trigonal Se (space group P3221) by PBEsol+D3 -> volume of the conventional unit cell 70.92 Å³, number of atoms in the cell 3
Pd3Cu2Ge (space group Cmmm, #65) by DFT (PBEsol) -> volume of the conventional unit cell 161.3 Å³, number of atoms in the cell 12
Y2AuBi (space group I4/mmm, #139) by r2SCAN meta-GGA -> volume of the conventional unit cell 207.0 Å³, number of atoms in the cell 8, volume per atom 25.87 Å³
CsBi(CO3)2 (space group C2/c, #15) by r2SCAN meta-GGA -> volume of the conventional unit cell 628.4 Å³, number of atoms in the cell 40
SnSi4GeC4 (space group Cm, #8) by PET-OMat-S (machine-learned potential) -> volume of the conventional unit cell 265.7 Å³, number of formula units Z 2
KNaPb2Se3 (space group P-1, #2) by r2SCAN+rVV10 -> volume of the conventional unit cell (Z = 2) 434.3 Å³, volume per atom 31.02 Å³
KCuSb2Te4 (space group R3m) by r2SCANh -> volume of the conventional unit cell (hexagonal axes) 769.0 Å³, number of atoms in the cell 24
Tl2PtBr5F (space group I4mm, #107) by SevenNet-0 (machine-learned potential) -> volume of the conventional unit cell 542.8 Å³, number of formula units Z 2
MnPb2 (space group I4/mcm, #140) by DFT-LDA (remark: not the ground state) -> volume of the conventional unit cell (12 atoms) 251.6 Å³
MnFeB2 (space group P21/m, #11) by r2SCAN meta-GGA -> volume of the conventional unit cell 66.00 Å³, number of formula units Z 2, volume per atom 8.250 Å³
PbSnSe2 (space group P4/nmm) by GAM -> volume of the conventional unit cell (Z = 2) 262.3 Å³, volume per atom 32.78 Å³
RbNaZrF6 (space group F-43m, #216) by r2SCAN0 -> volume of the conventional unit cell 629.3 Å³, number of atoms in the cell 36
TaMo (space group Fd-3m, #227) by PET-OMAD-S (machine-learned potential) -> volume of the conventional unit cell (16 atoms) 261.1 Å³
RaSrPd2O6 (space group P3m1, #156) by DFT (PBEsol) -> volume of the conventional unit cell 147.9 Å³, number of formula units Z 1
Ca3Bi2 (space group P-3m1) by r2SCAN+rVV10 -> volume of the conventional unit cell 174.9 Å³, number of formula units Z 1
MgCdHg2Te4 (space group P4mm, #99) by r2SCAN meta-GGA -> volume of the conventional unit cell 228.5 Å³, number of formula units Z 1
Ni2HfO4 (space group Fd-3m, #227) by r2SCAN+U -> volume of the conventional unit cell 629.4 Å³, number of formula units Z 8, volume per atom 11.24 Å³
RuPdAs (space group F-43m, #216) by SOGGA -> volume of the conventional unit cell 184.8 Å³, number of formula units Z 4
Al6C3TeS2 (space group C2, #5) by DFT (PBEsol) -> volume of the conventional unit cell (Z = 2) 390.7 Å³
SrCa3Se4 (space group P63mc) by r2SCAN+rVV10 -> volume of the conventional unit cell 432.5 Å³, number of formula units Z 2
GaAl2PSb2 (space group P3m1) by PET-OMAD-S (machine-learned potential) -> volume of the conventional unit cell 156.0 Å³, number of formula units Z 1
CuPt-ordered Ga2PAs (space group R3m, #160) by GFN1-xTB (tight binding) -> volume of the conventional unit cell (hexagonal axes) 277.9 Å³, number of formula units Z 3
HfW4C5 (space group R-3m, #166) by DFT (PBEsol) -> volume of the conventional unit cell (hexagonal axes, Z = 3) 317.4 Å³
Ca4OS3 (space group Pmn21) by BEEF-vdW -> volume of the conventional unit cell 414.0 Å³, number of formula units Z 2